Calculated properties

Crystal & Symmetry & Functional & Remark & Result \\
\hline
As₂S₂Se & R3̄m, no. 166 & r2SCAN+D3(BJ) & - & unit cell volume (hexagonal axes) 317.0 Å³; number of formula units Z 3 \\
Ge2Sn9C & P3m1 & PET-MAD-S 1.6 (machine-learned potential) & - & unit cell volume 366.8 Å³; number of atoms in the cell 12 \\
Mg3CdO4 & Pm-3m & DFT-r2SCAN & - & unit cell volume 84.78 Å³; number of formula units Z 1 \\
MnPd₄Cu₃Ni & Fmm2, no. 42 & MACE-MPA-0 (machine-learned potential) & - & unit cell volume 494.5 Å³; number of formula units Z 4 \\
Pd₃AsSe & C2/m, no. 12 & DFT-PBEsol & - & unit cell volume (20 atoms) 348.1 Å³ \\
Ga2AlAs3 & I-4m2 & rSCAN & - & unit cell volume 274.2 Å³; number of atoms in the cell 12 \\
Sr3NiO5 & I4/mcm & DFT-r2SCAN & - & unit cell volume (36 atoms) 523.1 Å³; volume per atom 14.53 Å³ \\
rock-salt LaS & - & optB88-vdW & - & unit-cell volume (Z = 4) 205.1 Å³; volume per atom 25.64 Å³ \\
double perovskite MgLa₂TiO₆ & - & DFT-PBEsol & - & volume of the conventional unit cell (Z = 2) 240.8 Å³ \\
RuCo₅ & Cmmm, no. 65 & HISS & doubtful: the cell isn't fully relaxed & volume of the conventional unit cell (Z = 2) 152.0 Å³; volume per atom 12.67 Å³ \\
LuZnAsO & R3̄m, no. 166 & MACE-MPA-0 (machine-learned potential) & - & cell volume (hexagonal axes) 409.5 Å³; number of formula units Z 6 \\
Sc₄CuC₂ & Cmcm, no. 63 & DFT-r2SCAN & - & volume of the conventional unit cell 449.7 Å³; number of atoms in the cell 28 \\